WSe3O12 (C2, #5) | HSE06 | shortest distance from O to its first shell of neighbours: 1.725 Å | longest distance from O to its first shell of neighbours: 1.912 Å